At the r2SCAN meta-GGA level, Ir4FeY2B4 in Fmmm shows a real part of the dielectric function at 633 nm of 7.0 and an imaginary permittivity ε″ at 633 nm of 25. At the r2SCAN meta-GGA level, Zr2Au3Al4 in Cmce shows an interband ε2 averaged over 800–2500 nm of 37. According to DFT (PBEsol), an Au_Pd center in PdF4 in I4_1md (1 out of 8) has a net spin magnetic moment per cell of 1 μB and a maximum site-projected spin moment of 0.297 μB. According to r2SCAN meta-GGA, SrB4S7 in Pmn2_1 has a vibrational contribution to the free energy at 50 K of 71 meV per atom, a vibrational contribution to the free energy at 100 K of 70 meV per atom, a vibrational contribution to the free energy at 200 K of 61 meV per atom, a vibrational contribution to the free energy at 298 K of 45 meV per atom, a vibrational contribution to the free energy at 600 K of -38 meV per atom and a vibrational contribution to the free energy at 1000 K of -203 meV per atom.